Simulation summary

r2SCAN + SOC predicts that electrons in kieserite-type MgSeO4·H2O (C2/c) has a Seebeck coefficient at 900 K (doping 1e+18 per cm³) of -561 μV/K, a Seebeck coefficient at 900 K (doping 1e+19 per cm³) of -364 μV/K and a Seebeck coefficient at 900 K (doping 1e+20 per cm³) of -179 μV/K.
r2SCAN gives TaMn$_{2}$Ag$_{2}$S$_{6}$ (No. 12) a formation energy of -0.74 eV per atom.
r2SCAN gives Am$_{2}$Ge (No. 189) an electrons per atom (filled shells, Ge 4p) of 2.7 and a band centre from the Fermi level (filled shells, Ge 4p) of -1.69 eV.
r2SCAN + SOC gives free holes in K$_{3}$YB$_{2}$O$_{6}$ (No. 58) a Seebeck coefficient at 300 K (doping 1e+18 per cm³) of 615 μV/K, a Seebeck coefficient at 300 K (doping 1e+19 per cm³) of 417 μV/K, a Seebeck coefficient at 300 K (doping 1e+20 per cm³) of 226 μV/K and a Seebeck coefficient at 300 K (doping 1e+21 per cm³) of 77 μV/K.
PBEsol gives Ru$_{2}$MnMg (No. 166) (+1.5% biaxial strain in the (0001) plane) a computed band gap of 0.00 eV.
r2SCAN+U gives scheelite-type MoEuO$_{4}$(213) a work function of 4.48 eV.
r2SCAN+rVV10 gives YNaCs$_{2}$Sb$_{2}$ (No. 72) a mean Bader basin volume (Cs) of 44.0 Å³, a mean Bader basin volume (Na) of 11.2 Å³, a mean Bader basin volume (Y) of 19.5 Å³ and a mean Bader basin volume (Sb) of 63.5 Å³.
r2SCAN+U shifted to the HSE06 gap gives PdCoNa$_{2}$O$_{4}$ (No. 10) a refractive index at 589 nm (perpendicular to the ab plane) of 2.18, a refractive index at 589 nm (along b) of 2.56 and a refractive index at 589 nm (along a) of 2.93.
r2SCAN+rVV10 shifted to the HSE06 gap gives HfPu$_{2}$Rb$_{2}$Se$_{6}$ (No. 12) a computed onset above band gap of 0.80 eV, an onset of direct absorption at 10 per μm of 2.63 eV, a direct absorption at 589 nm of 0.00 per μm and an efficiency of an ideal solar cell 0.5 μm thick by direct absorption of 9.5 %.
r2SCAN+rVV10 with HSE06 band edges gives Bi$_{2}$Se$_{2}$S (No. 62) a p type limit above valence band of 0.29 eV and a n type limit below conduction band of 0.02 eV.
r2SCAN predicts that zinc-blende BeSe has a density of 4.25 g/cm³, an energy above competing phases of -939 meV/atom and a cohesive energy of 4.10 eV/atom. Experiment gives it a density of 4.315 g/cm³ (sphalerite) and a cohesive energy of 725 kJ/mol (heats of formation).
r2SCAN gives AlAuAgCu (No. 216) an interband ε2 (3 eV) of 12 and an interband ε2 (5 eV) of 4.8.
r2SCAN predicts that SnNaKSi$_{3}$As$_{6}$ (No. 2) has a density of 3.83 g/cm³, an energy above competing phases of 8 meV/atom and a cohesive energy of 3.34 eV/atom.
LDA gives NiCoGeSi (No. 6) (remark: doubtful: it includes the strain energy of another functional's geometry) a formation energy of -0.50 eV per atom.
r2SCAN predicts that Zn$_{10}$ScY (No. 47) has a mean interband ε2 from 800 to 2500 nm of 21.
HSE06 + SOC gives CB electrons in GaSiO$_{3}$ (No. 162) a Seebeck coefficient at 900 K (doping 1e+18 per cm³) of -568 μV/K, a Seebeck coefficient at 900 K (doping 1e+19 per cm³) of -374 μV/K, a Seebeck coefficient at 900 K (doping 1e+20 per cm³) of -208 μV/K and a Seebeck coefficient at 900 K (doping 1e+21 per cm³) of -127 μV/K.
r2SCAN predicts that Pt$_{6}$Pd$_{5}$V (No. 65) has a plasma frequency of 4.58 eV, a rms Fermi velocity of 3.20 ×10⁵ m/s, a resistivity times mean free path of 8.65 ×10⁻¹⁶ Ω m², a lowest plasma frequency of 4.03 eV, a highest plasma frequency of 5.00 eV and a resistivity times mean free path along best axis of 7.17 ×10⁻¹⁶ Ω m².
r2SCAN gives SnTiBa$_{2}$O$_{6}$ (No. 225) a mean Bader charge (Ba) of 1.58 e, a mean Bader charge (Ti) of 2.34 e, a mean Bader charge (Sn) of 2.54 e and a mean Bader charge (O) of -1.34 e.
r2SCAN shifted to the HSE06 gap gives PbCaF$_{6}$ (No. 225) an onset of direct absorption at 10 per μm of 6.58 eV, a direct absorption at 589 nm of 0.00 per μm and an efficiency of an ideal solar cell 0.5 μm thick by direct absorption of 0.0 %.
r2SCAN predicts that LaPdAl5 (P4/mmm) has a field gradient Vzz (La) of 1.96 ×10²¹ V/m², a field gradient's asymmetry (La) of 0.00, a quadrupole coupling size (La) of 9.75 MHz, a highest NQR line (La) of 2.09 MHz, a field gradient Vzz (Pd) of -1.78 ×10²¹ V/m² and a field gradient's asymmetry (Pd) of 0.00.
r2SCAN+rVV10 predicts that Fm-3m ZrN(100) on I-4 BAsO4(100) has a shortest distance across of 1.98 Å and an interface dipole of -4.73 eV.
HSE06 gives interstitial Fe in amorphous Al2O3 (remark: this method missed its lab check; a learned potential made the glass; often inside a band) a standard deviation over sites of the vertical level above valence band (charge +2 to +3) of 0.43 eV.
r2SCAN gives NpOS (No. 129) an interband ε2 (0.5 eV) of 5.4, an interband ε2 (0.75 eV) of 5.0, an interband ε2 (1 eV) of 4.7, an interband ε2 (1.25 eV) of 5.0, an interband ε2 (1.5 eV) of 6.5 and an interband ε2 (2 eV) of 5.6.
HSE06 predicts that In$_{2}$MgS$_{4}$ (No. 74) (on the r2SCAN structure) has a computed least direct gap of 1.98 eV.